First-principles data

MgHgSn2As4 (I-4) by r2SCAN+rVV10 => quadrupole coupling size (As) 130 MHz, highest NQR line (As) 68.1 MHz
lithium palladium chromium oxide (Li₄PdCrO₆) (C2, monoclinic) by r²SCAN => Curie temperature 17 K, mean field temperature 26 K, Curie Weiss temperature 26 K, magnon bandwidth 10 meV, spin wave stiffness 19 meV Å², exchange stiffness 0.15 pJ/m